{"formula": "RhNi2O4", "sg": "Imma, #74", "xc": "DFT (r2SCAN)", "volume of the conventional unit cell (28 atoms) [Å³]": 287.0, "volume per atom [Å³]": 10.25}
{"formula": "SnSrN2O8", "sg": "C2/m, #12", "xc": "DFT (PBEsol)", "volume of the conventional unit cell (Z = 2) [Å³]": 280.7, "volume per atom [Å³]": 11.69}
{"formula": "PtPdTe3Se", "sg": "Cm", "xc": "r2SCAN+D3(BJ)", "volume of the conventional unit cell [Å³]": 280.0, "number of formula units Z": 2}
{"formula": "Hf8Sr3Li2N12", "sg": "R-3m, #166", "xc": "DFT (r2SCAN)", "volume of the conventional unit cell (hexagonal axes) [Å³]": 933.8, "number of formula units Z": 3}
{"formula": "BeMgLi2N2", "sg": "R3m, #160", "xc": "DFT (PBEsol)", "volume of the conventional unit cell (hexagonal axes, 18 atoms) [Å³]": 155.0}
{"formula": "Co2RhZnC", "sg": "P4/mmm, #123", "xc": "DFT (PBEsol)", "volume of the conventional unit cell (Z = 1) [Å³]": 54.57, "volume per atom [Å³]": 10.91}
{"formula": "Ba2V2Te2O11", "sg": "P21/m", "xc": "B3LYP", "volume of the conventional unit cell [Å³]": 588.9, "number of atoms in the cell": 34}
{"formula": "HgZnCdMgS4", "sg": "I-4, #82", "xc": "DFT (PBEsol)", "volume of the conventional unit cell [Å³]": 364.9, "number of formula units Z": 2}
{"formula": "AlNiCuTi", "sg": "F-43m, #216", "xc": "DFT (r2SCAN)", "volume of the conventional unit cell [Å³]": 206.6, "number of formula units Z": 4, "volume per atom [Å³]": 12.91}
{"formula": "Zn6TiZr5", "sg": "Cmmm, #65", "xc": "r2SCAN+rVV10", "volume of the conventional unit cell [Å³]": 423.8, "number of atoms in the cell": 24, "volume per atom [Å³]": 17.66}
{"formula": "PbGa2O4", "sg": "Ama2", "xc": "hybrid DFT (HSE06)", "volume of the conventional unit cell (Z = 4) [Å³]": 430.6, "volume per atom [Å³]": 15.38}
{"formula": "Zr4CP4", "sg": "I4/mmm, #139", "xc": "DFT (PBEsol)", "volume of the conventional unit cell (Z = 2) [Å³]": 424.3}
{"formula": "diindium pentatelluride (In2Te5)", "sg": "I4/m, #87", "xc": "PET-OMat-S (machine-learned potential)", "volume of the conventional unit cell (Z = 2) [Å³]": 516.5}
{"formula": "H2CdO2", "sg": "P-3m1, #164", "xc": "r2SCAN+D4", "volume of the conventional unit cell (Z = 1) [Å³]": 48.97}
{"formula": "TaZrC2", "sg": "P4/mmm, #123", "xc": "DFT (PBE)", "volume of the conventional unit cell [Å³]": 48.14, "number of formula units Z": 1}
{"formula": "AlScSe3", "sg": "Ama2, #40", "xc": "r2SCAN+rVV10", "volume of the conventional unit cell (Z = 4) [Å³]": 528.0, "volume per atom [Å³]": 26.40}
{"formula": "Bi5Sr8I", "sg": "I-4, #82", "xc": "r2SCAN+rVV10", "volume of the conventional unit cell (28 atoms) [Å³]": 1040}
{"formula": "CaScPt2", "sg": "Amm2", "xc": "DFT (r2SCAN)", "volume of the conventional unit cell (8 atoms) [Å³]": 163.6, "volume per atom [Å³]": 20.45}
{"formula": "Mo2O2ICl7", "sg": "P1, #1", "xc": "rev-vdW-DF2", "volume of the conventional unit cell [Å³]": 288.6, "number of formula units Z": 1, "volume per atom [Å³]": 24.05}
{"formula": "PbSbNO2", "sg": "P4/mmm", "xc": "DFT (r2SCAN)", "volume of the conventional unit cell [Å³]": 66.45, "number of atoms in the cell": 5, "volume per atom [Å³]": 13.29}
{"formula": "SnAgPd14", "sg": "P4/mmm, #123", "xc": "DFT (r2SCAN)", "volume of the conventional unit cell (Z = 1) [Å³]": 244.8}
{"formula": "Al2Ni2ScLa", "sg": "P-3m1, #164", "xc": "DFT (PBEsol)", "volume of the conventional unit cell (6 atoms) [Å³]": 110.0}
{"formula": "SnTaS2Se2", "sg": "P-6m2, #187", "xc": "PBE+D3(BJ)", "volume of the conventional unit cell [Å³]": 129.3, "number of atoms in the cell": 6}
{"formula": "La3P2S", "sg": "P-3m1", "xc": "HSE12s", "volume of the conventional unit cell (6 atoms) [Å³]": 161.4}
{"formula": "Sr2TiSnO6", "sg": "P21/c", "xc": "DFT (r2SCAN)", "volume of the conventional unit cell [Å³]": 251.6, "number of formula units Z": 2}
{"formula": "GaInMo2O6", "sg": "Pm, #6", "xc": "hybrid DFT (HSE06)", "volume of the conventional unit cell (10 atoms) [Å³]": 131.9}
{"formula": "Pd2O3", "sg": "Cmce", "xc": "DFT (r2SCAN)", "volume of the conventional unit cell [Å³]": 880.0, "number of formula units Z": 16}
{"formula": "ReW3GeAs5", "sg": "Cm, #8", "xc": "DFT (r2SCAN)", "volume of the conventional unit cell (20 atoms) [Å³]": 344.0}
{"formula": "cesium tetrachloroferrate(III) (CsFeCl4)", "sg": "Pnma, #62", "xc": "r2SCAN+U+rVV10", "volume of the conventional unit cell [Å³]": 756.5, "number of formula units Z": 4, "volume per atom [Å³]": 31.52}
{"formula": "HfZrSiGe", "sg": "Pm, #6", "xc": "DFT (PBEsol)", "volume of the conventional unit cell (8 atoms) [Å³]": 140.1, "volume per atom [Å³]": 17.51}
{"formula": "B2 VRu", "sg": "Pm-3m", "xc": "SCAN", "volume of the conventional unit cell (2 atoms) [Å³]": 26.16}
{"formula": "AlGaSc2Se6", "sg": "R3, #146", "xc": "DFT (PBEsol)", "volume of the conventional unit cell (hexagonal axes, 30 atoms) [Å³]": 670.0}